Q: What does r2SCAN+U give for A-site-ordered perovskite BiCu₃Cr₄O₁₂?
A: The spectral reflectance R(λ) at 450 nm is 27 %, the spectral reflectance R(λ) at 550 nm is 23 %, the spectral reflectance R(λ) at 633 nm is 20 % and the spectral reflectance R(λ) at 650 nm is 20 %.

Task: estimate the r2SCAN result for CaAg₂Au₄Al (R3̄m, rhombohedral).
Answer: spectral reflectance R(λ) at 450 nm 69 %, spectral reflectance R(λ) at 550 nm 76 %, spectral reflectance R(λ) at 633 nm 76 % and spectral reflectance R(λ) at 650 nm 76 %

Q: What does r2SCAN give for Zr2RhZn2In6 (P4/mmm)?
A: The spectral reflectance R(λ) at 450 nm is 55 %, the spectral reflectance R(λ) at 550 nm is 54 %, the spectral reflectance R(λ) at 633 nm is 52 % and the spectral reflectance R(λ) at 650 nm is 52 %.

Q: What does r2SCAN give for SrLa8Co2 (C2/m)?
A: The spectral reflectance R(λ) at 450 nm is 57 %, the spectral reflectance R(λ) at 550 nm is 62 %, the spectral reflectance R(λ) at 633 nm is 60 % and the spectral reflectance R(λ) at 650 nm is 60 %.

Task: estimate the r2SCAN+rVV10 result for La₃Te₂S₂ (C2/m, monoclinic).
Answer: spectral reflectance R(λ) at 450 nm 25 %, spectral reflectance R(λ) at 550 nm 16 %, spectral reflectance R(λ) at 633 nm 17 % and spectral reflectance R(λ) at 650 nm 17 %

Task: estimate the r2SCAN result for Hf₆RuTe₂ (P6̄2m, hexagonal).
Answer: spectral reflectance R(λ) at 450 nm 51 %, spectral reflectance R(λ) at 550 nm 52 %, spectral reflectance R(λ) at 633 nm 54 % and spectral reflectance R(λ) at 650 nm 56 %

Q: What does r2SCAN+rVV10 give for Ir3AuBi8 (R-3)?
A: The spectral reflectance R(λ) at 450 nm is 58 %, the spectral reflectance R(λ) at 550 nm is 61 %, the spectral reflectance R(λ) at 633 nm is 61 % and the spectral reflectance R(λ) at 650 nm is 61 %.

Task: estimate the r2SCAN result for Ni₃Au₂Al₂ (R3̄m, rhombohedral).
Answer: spectral reflectance R(λ) at 450 nm 40 %, spectral reflectance R(λ) at 550 nm 55 %, spectral reflectance R(λ) at 633 nm 60 % and spectral reflectance R(λ) at 650 nm 61 %

Q: What does r2SCAN give for Ir4Sn3Si (Pm)?
A: The spectral reflectance R(λ) at 450 nm is 48 %, the spectral reflectance R(λ) at 550 nm is 50 %, the spectral reflectance R(λ) at 633 nm is 54 % and the spectral reflectance R(λ) at 650 nm is 55 %.

Q: What does r2SCAN give for CaP3 (C2/m)?
A: The spectral reflectance R(λ) at 450 nm is 39 %, the spectral reflectance R(λ) at 550 nm is 36 %, the spectral reflectance R(λ) at 633 nm is 35 % and the spectral reflectance R(λ) at 650 nm is 35 %.

Q: What does r2SCAN give for LaPd₄As₂ (P4₂/mnm, tetragonal)?
A: The spectral reflectance R(λ) at 450 nm is 47 %, the spectral reflectance R(λ) at 550 nm is 50 %, the spectral reflectance R(λ) at 633 nm is 55 % and the spectral reflectance R(λ) at 650 nm is 56 %.

Q: What does r2SCAN give for ZrOs (Pm3̄m, cubic)?
A: The spectral reflectance R(λ) at 450 nm is 56 %, the spectral reflectance R(λ) at 550 nm is 56 %, the spectral reflectance R(λ) at 633 nm is 52 % and the spectral reflectance R(λ) at 650 nm is 51 %.

Q: What does r2SCAN give for Ho₄FeGa₁₂ (Im3̄m, cubic)?
A: The spectral reflectance R(λ) at 450 nm is 64 %, the spectral reflectance R(λ) at 550 nm is 61 %, the spectral reflectance R(λ) at 633 nm is 61 % and the spectral reflectance R(λ) at 650 nm is 62 %.

Task: estimate the r2SCAN result for Ta₅Nb₂ (I4/mmm, tetragonal).
Answer: spectral reflectance R(λ) at 450 nm 46 %, spectral reflectance R(λ) at 550 nm 41 %, spectral reflectance R(λ) at 633 nm 51 % and spectral reflectance R(λ) at 650 nm 56 %

Task: estimate the r2SCAN result for D03 Ta₃W.
Answer: spectral reflectance R(λ) at 450 nm 47 %, spectral reflectance R(λ) at 550 nm 45 %, spectral reflectance R(λ) at 633 nm 47 % and spectral reflectance R(λ) at 650 nm 48 %

Task: estimate the r2SCAN result for HfTi₅Ru₄ (P4/mmm, tetragonal).
Answer: spectral reflectance R(λ) at 450 nm 60 %, spectral reflectance R(λ) at 550 nm 57 %, spectral reflectance R(λ) at 633 nm 57 % and spectral reflectance R(λ) at 650 nm 56 %